* Ca2RhP (space group Amm2): r2SCAN Rh 4d orbital occupancy per atom 8.8, barycentre of the filled part of the Rh 4d band referenced to the Fermi energy -2.28 eV, P 3p orbital occupancy per atom 4.4, barycentre of the filled part of the P 3p band referenced to the Fermi energy -3.37 eV
* C9H7NOS2 (space group P21/c): r2SCAN+rVV10 N 2p orbital occupancy per atom 3.3, occupied N 2p band center relative to the valence band maximum -6.64 eV, S 3p orbital occupancy per atom 4.0, occupied S 3p band center relative to the valence band maximum -2.20 eV
* CaHPO3·H2O (space group P21/c): r2SCAN+rVV10 H 1s orbital occupancy per atom 0.6, occupied H 1s band center relative to the valence band maximum -4.77 eV, P 3p orbital occupancy per atom 1.5, occupied P 3p band center relative to the valence band maximum -4.75 eV, O 2p orbital occupancy per atom 5.1, occupied O 2p band center relative to the valence band maximum -2.33 eV
* C9H11NO5 (space group P21): r2SCAN+rVV10 C 2p orbital occupancy per atom 2.5, occupied C 2p band center relative to the valence band maximum -5.41 eV, H 1s orbital occupancy per atom 0.7, occupied H 1s band center relative to the valence band maximum -5.25 eV, O 2p orbital occupancy per atom 4.4, occupied O 2p band center relative to the valence band maximum -3.70 eV
* zinc diselenite (ZnSe2O5) (space group Pbcn): r2SCAN Zn 3d orbital occupancy per atom 9.9, occupied Zn 3d band center relative to the valence band maximum -4.44 eV, Se 4p orbital occupancy per atom 2.0, occupied Se 4p band center relative to the valence band maximum -5.10 eV, O 2p orbital occupancy per atom 4.8, occupied O 2p band center relative to the valence band maximum -3.10 eV
* C7H7NO6Sr (space group P-1): r2SCAN+rVV10 H 1s orbital occupancy per atom 0.5, occupied H 1s band center relative to the valence band maximum -5.96 eV
* LaMoBO6 (space group P21): r2SCAN La 5d orbital occupancy per atom 1.0, occupied La 5d band center relative to the valence band maximum -2.66 eV, La 4f orbital occupancy per atom 0.2, occupied La 4f band center relative to the valence band maximum -1.66 eV, Mo 4d orbital occupancy per atom 3.4, occupied Mo 4d band center relative to the valence band maximum -3.59 eV
* Ca2Pd6SiP (space group Pmmn): r2SCAN Pd 4d orbital occupancy per atom 9.4, barycentre of the filled part of the Pd 4d band referenced to the Fermi energy -3.12 eV, Si 3p orbital occupancy per atom 3.0, barycentre of the filled part of the Si 3p band referenced to the Fermi energy -3.38 eV, P 3p orbital occupancy per atom 3.8, barycentre of the filled part of the P 3p band referenced to the Fermi energy -4.43 eV
* LaYRh4Si4 (space group P4/mmm): r2SCAN La 5d orbital occupancy per atom 2.2, barycentre of the filled part of the La 5d band referenced to the Fermi energy -3.07 eV, La 4f orbital occupancy per atom 0.2, barycentre of the filled part of the La 4f band referenced to the Fermi energy -2.29 eV, Y 4d orbital occupancy per atom 2.1, barycentre of the filled part of the Y 4d band referenced to the Fermi energy -2.87 eV
* BaAcGa3O7 (space group Cmm2): r2SCAN Ba 5p orbital occupancy per atom 5.9, occupied Ba 5p band center relative to the valence band maximum -9.84 eV, Ga 4s orbital occupancy per atom 0.5, occupied Ga 4s band center relative to the valence band maximum -4.88 eV, Ga 4p orbital occupancy per atom 0.8, occupied Ga 4p band center relative to the valence band maximum -2.72 eV
* CaAgAl6 (space group P4/mmm): r2SCAN Ag 4d orbital occupancy per atom 9.6, barycentre of the filled part of the Ag 4d band referenced to the Fermi energy -6.65 eV, Al 3p orbital occupancy per atom 2.4, barycentre of the filled part of the Al 3p band referenced to the Fermi energy -3.40 eV
* TlInF2 (space group P4mm): r2SCAN+rVV10 Tl 6s orbital occupancy per atom 1.7, occupied Tl 6s band center relative to the valence band maximum -4.92 eV, Tl 6p orbital occupancy per atom 0.8, occupied Tl 6p band center relative to the valence band maximum -3.92 eV, In 5s orbital occupancy per atom 1.3, occupied In 5s band center relative to the valence band maximum -3.31 eV
* Gd3(SeO3)4F (space group P63mc): r2SCAN Gd 5d orbital occupancy per atom 1.1, occupied Gd 5d band center relative to the valence band maximum -3.29 eV, Gd 4f orbital occupancy per atom 7.1, occupied Gd 4f band center relative to the valence band maximum -2.57 eV, Se 4p orbital occupancy per atom 2.1, occupied Se 4p band center relative to the valence band maximum -4.57 eV
* BaYTl2 (space group P4/mmm): r2SCAN Tl 6p orbital occupancy per atom 2.4, barycentre of the filled part of the Tl 6p band referenced to the Fermi energy -1.60 eV
* Mn2FeAl (space group P4mm): r2SCAN Mn 3d orbital occupancy per atom 5.7, barycentre of the filled part of the Mn 3d band referenced to the Fermi energy -2.70 eV, Fe 3d orbital occupancy per atom 6.8, barycentre of the filled part of the Fe 3d band referenced to the Fermi energy -2.70 eV, Al 3p orbital occupancy per atom 2.6, barycentre of the filled part of the Al 3p band referenced to the Fermi energy -3.88 eV
* Sr3Mg2In7 (space group R-3m): r2SCAN In 5s orbital occupancy per atom 1.3, barycentre of the filled part of the In 5s band referenced to the Fermi energy -5.47 eV, In 5p orbital occupancy per atom 2.6, barycentre of the filled part of the In 5p band referenced to the Fermi energy -2.66 eV
* Pd2CuGa8 (space group C2/m): r2SCAN Pd 4d orbital occupancy per atom 9.2, barycentre of the filled part of the Pd 4d band referenced to the Fermi energy -4.16 eV, Cu 3d orbital occupancy per atom 9.7, barycentre of the filled part of the Cu 3d band referenced to the Fermi energy -3.79 eV, Ga 4s orbital occupancy per atom 1.1, barycentre of the filled part of the Ga 4s band referenced to the Fermi energy -6.59 eV
* Y3PtAg2In3 (space group P-62m): r2SCAN Y 4d orbital occupancy per atom 2.0, barycentre of the filled part of the Y 4d band referenced to the Fermi energy -2.09 eV, Pt 5d orbital occupancy per atom 9.0, barycentre of the filled part of the Pt 5d band referenced to the Fermi energy -3.39 eV, Ag 4d orbital occupancy per atom 9.7, barycentre of the filled part of the Ag 4d band referenced to the Fermi energy -5.34 eV
* Ca3Cu2Al2 (space group Pbcm): r2SCAN Cu 3d orbital occupancy per atom 9.8, barycentre of the filled part of the Cu 3d band referenced to the Fermi energy -3.29 eV, Al 3p orbital occupancy per atom 3.3, barycentre of the filled part of the Al 3p band referenced to the Fermi energy -1.77 eV
* V2GaAl2 (space group C2/c): r2SCAN V 3d orbital occupancy per atom 4.0, barycentre of the filled part of the V 3d band referenced to the Fermi energy -1.72 eV, Ga 4s orbital occupancy per atom 1.1, barycentre of the filled part of the Ga 4s band referenced to the Fermi energy -7.17 eV, Ga 4p orbital occupancy per atom 2.4, barycentre of the filled part of the Ga 4p band referenced to the Fermi energy -3.97 eV
* YNi2RuGa4 (space group R-3m): r2SCAN Y 4d orbital occupancy per atom 2.1, barycentre of the filled part of the Y 4d band referenced to the Fermi energy -2.17 eV, Ni 3d orbital occupancy per atom 8.9, barycentre of the filled part of the Ni 3d band referenced to the Fermi energy -2.11 eV, Ru 4d orbital occupancy per atom 7.6, barycentre of the filled part of the Ru 4d band referenced to the Fermi energy -2.63 eV
* EuIrGa2 (space group Cmcm): r2SCAN Ga 4s orbital occupancy per atom 1.1, barycentre of the filled part of the Ga 4s band referenced to the Fermi energy -6.63 eV, Ga 4p orbital occupancy per atom 2.0, barycentre of the filled part of the Ga 4p band referenced to the Fermi energy -3.09 eV
* Pd15CuBi4 (space group P4/mmm): r2SCAN Pd 4d orbital occupancy per atom 9.4, barycentre of the filled part of the Pd 4d band referenced to the Fermi energy -2.79 eV, Cu 3d orbital occupancy per atom 9.8, barycentre of the filled part of the Cu 3d band referenced to the Fermi energy -1.90 eV, Bi 6s orbital occupancy per atom 1.7, barycentre of the filled part of the Bi 6s band referenced to the Fermi energy -11.46 eV
* dicobalt germanide (Co2Ge) (space group Pnma): r2SCAN Co 3d orbital occupancy per atom 8.0, barycentre of the filled part of the Co 3d band referenced to the Fermi energy -1.94 eV, Ge 4s orbital occupancy per atom 1.4, barycentre of the filled part of the Ge 4s band referenced to the Fermi energy -9.95 eV, Ge 4p orbital occupancy per atom 3.1, barycentre of the filled part of the Ge 4p band referenced to the Fermi energy -4.67 eV
* AgBi2InSe5 (space group Cmc21): r2SCAN+rVV10 Ag 4d orbital occupancy per atom 9.8, occupied Ag 4d band center relative to the valence band maximum -3.60 eV, Bi 6s orbital occupancy per atom 1.9, occupied Bi 6s band center relative to the valence band maximum -10.84 eV, Bi 6p orbital occupancy per atom 2.3, In 5s orbital occupancy per atom 1.0
* Pt2ZrIn (space group Fm-3m): r2SCAN Pt 5d orbital occupancy per atom 9.0, barycentre of the filled part of the Pt 5d band referenced to the Fermi energy -3.64 eV, Zr 4d orbital occupancy per atom 2.9, barycentre of the filled part of the Zr 4d band referenced to the Fermi energy -3.32 eV, In 5s orbital occupancy per atom 1.2, barycentre of the filled part of the In 5s band referenced to the Fermi energy -6.82 eV
* HfPt2Ga2 (space group Pmmn): r2SCAN Ga 4p orbital occupancy per atom 2.2, barycentre of the filled part of the Ga 4p band referenced to the Fermi energy -3.68 eV
* BaLuCo4O7 (space group Pna21): r2SCAN+U Co 3d orbital occupancy per atom 7.1, occupied Co 3d band center relative to the valence band maximum -3.24 eV, O 2p orbital occupancy per atom 5.2, occupied O 2p band center relative to the valence band maximum -3.32 eV
* LaRhGa2Al4 (space group P4/mmm): r2SCAN La 5d orbital occupancy per atom 2.2, barycentre of the filled part of the La 5d band referenced to the Fermi energy -2.48 eV, La 4f orbital occupancy per atom 0.2, barycentre of the filled part of the La 4f band referenced to the Fermi energy -1.47 eV, Rh 4d orbital occupancy per atom 8.6, barycentre of the filled part of the Rh 4d band referenced to the Fermi energy -3.12 eV
* CaBi2F12 (space group P-1): r2SCAN+rVV10 Bi 6s orbital occupancy per atom 0.9, occupied Bi 6s band center relative to the valence band maximum -7.48 eV, Bi 6p orbital occupancy per atom 0.8, occupied Bi 6p band center relative to the valence band maximum -3.04 eV, F 2p orbital occupancy per atom 5.6, occupied F 2p band center relative to the valence band maximum -1.15 eV
* Cr5B3 (space group I4/mcm): r2SCAN Cr 3d orbital occupancy per atom 5.1, barycentre of the filled part of the Cr 3d band referenced to the Fermi energy -2.87 eV, B 2p orbital occupancy per atom 2.6, barycentre of the filled part of the B 2p band referenced to the Fermi energy -4.55 eV
* Ca(OH)Cl·4H2O (space group P-1): r2SCAN+rVV10 O 2p orbital occupancy per atom 5.1, occupied O 2p band center relative to the valence band maximum -3.35 eV, H 1s orbital occupancy per atom 0.4, occupied H 1s band center relative to the valence band maximum -6.29 eV, Cl 3p orbital occupancy per atom 5.7, occupied Cl 3p band center relative to the valence band maximum -0.45 eV